Calculated properties

- K3GaH2F4 (space group C2/m): vdW-DF-C09 electron effective mass 1.09 m_e
- TlSr(CO3)2 (space group #15): r²SCAN Fermi-level DOS including spin-orbit effects 0.11 per eV per atom
- I4/m Ta4N5(001) on I4/m Nb4N5(001): r²SCAN+rVV10 work of interfacial separation 3.75 J/m2, minimum interfacial distance 2.11 Å, V_CPD -0.279 eV
- VGa (space group #63): HSE frequency of the lowest Γ-point optical mode (negative values denote imaginary frequencies) -90.62 cm^-1
- InGa5P2As4 (space group #6): GGA-PBEsol formation enthalpy -0.3 eV per atom
- Ta3Ga (space group #63): r²SCAN ⟨q_Bader⟩(Ta) 0.26 e, ⟨q_Bader⟩(Ga) -0.79 e
- PtS2 on WTe2: r²SCAN+rVV10 with HSE06 band edges (remark: this method failed a lab check: barrier for holes) valence band offset (WTe2 relative to PtS2) 2.02 eV
- Ca3ScZn4 (space group #123): r²SCAN main component V_zz of the EFG tensor at Sc 2.39 ×10²¹ V/m², Sc-site field-gradient asymmetry parameter 0.00, modulus of the scandium nuclear quadrupole coupling e²Qq/h 12.7 MHz, highest NQR transition frequency for Sc 2.72 MHz